Simulation summary

TeSe2 (space group C2, #5) / r²SCAN+rVV10 / energy above hull 0.0 meV/atom / cohesive energy 2.65 eV/atom / density 5.49 g/cm³ / formation energy with spin-orbit coupling -0.014 eV/atom
PaIBr (space group C2/m, #12) / r²SCAN+rVV10 / energy above hull 66 meV/atom / cohesive energy 4.42 eV/atom / density 7.79 g/cm³ / formation energy with spin-orbit coupling -1.148 eV/atom
FrBH4 (space group F-43m, #216) / r2SCAN / energy above hull 0.0 meV/atom / density 3.74 g/cm³ / formation energy with spin-orbit coupling -0.431 eV/atom
C6H5ClN2O (space group P21/c, #14) / r²SCAN+rVV10 / energy above hull 268 meV/atom / cohesive energy 4.98 eV/atom / density 1.65 g/cm³
Co2NiO6 (space group C2/m, #12) / r²SCAN+U+rVV10 / energy above hull 185 meV/atom / density 5.11 g/cm³
C11H14Cl2O (space group P21, #4) / r²SCAN+rVV10 / energy above hull 183 meV/atom / cohesive energy 4.54 eV/atom / density 1.46 g/cm³
C12H16N2O4Se (space group C2, #5) / r²SCAN+rVV10 / energy above hull 235 meV/atom / cohesive energy 4.63 eV/atom / density 1.65 g/cm³
Zn3(PO4)2·8H2O (space group C2/m, #12) / r²SCAN+rVV10 / energy above hull 0.0 meV/atom / cohesive energy 4.04 eV/atom / density 3.04 g/cm³
Li4FeAsO6 (space group C2) / r²SCAN+U / energy above hull 72 meV/atom / density 4.08 g/cm³
C20H12N4S2Se2 (space group P21/c, #14) / r²SCAN+rVV10 / energy above hull 264 meV/atom / cohesive energy 5.22 eV/atom / density 1.98 g/cm³
C6H9ClN2O6P2 (space group P-1, #2) / r²SCAN+rVV10 / energy above hull 221 meV/atom / cohesive energy 4.71 eV/atom / density 1.93 g/cm³
TiBi3Tl3S8 (space group R-3m, #166) / r²SCAN+rVV10 / energy above hull 31 meV/atom / cohesive energy 3.62 eV/atom / density 6.36 g/cm³ / formation energy with spin-orbit coupling -0.577 eV/atom
Cu2TlTeCl8 (space group P-1, #2) / r²SCAN+rVV10 / energy above hull 63 meV/atom / cohesive energy 2.78 eV/atom / density 4.13 g/cm³ / formation energy with spin-orbit coupling -0.791 eV/atom
PaCsOSe2 (space group P21/m, #11) / r²SCAN+rVV10 / energy above hull 36 meV/atom / cohesive energy 5.38 eV/atom / density 5.62 g/cm³ / formation energy with spin-orbit coupling -2.216 eV/atom
SrO2 (space group P42/mnm) / r2SCAN / energy above hull 84 meV/atom / cohesive energy 4.51 eV/atom / density 4.34 g/cm³; vs measured: SrO2 (I4/mmm): density = 4.78 g/cm³
orthorhombic TiGd2O5 / r2SCAN / energy above hull 0.0 meV/atom / cohesive energy 7.03 eV/atom / density 6.60 g/cm³